Calculated properties

- Pb4AtI7 (Cm, #8): BEEF-vdW cell volume V (24 atoms) 1164 Å³
- monoclinic Nd4Al2O9: DFT-r2SCAN cell volume V (60 atoms) 906.0 Å³
- Ag2CoAl (P3m1, #156): PET-OMat-S (machine-learned potential) cell volume V 61.44 Å³, number of atoms in the cell 4, volume per atom 15.36 Å³
- LaY5Ni4Au4 (P1): MACE-MPA-0 (machine-learned potential) cell volume V 307.6 Å³, number of atoms in the cell 14
- hafnium oxysulfide (P2_13, #198): r2SCAN+rVV10 cell volume V (12 atoms) 181.7 Å³
- Nb3FeRu2 (Cmmm, #65): DFT-r2SCAN cell volume V 371.0 Å³, number of atoms in the cell 24, volume per atom 15.46 Å³
- CsCd4N2As (P4/mmm): WC cell volume V 174.3 Å³, number of atoms in the cell 8, volume per atom 21.79 Å³
- LaSbS2F2 (Pmn2_1, #31): optB88-vdW cell volume V (12 atoms) 230.3 Å³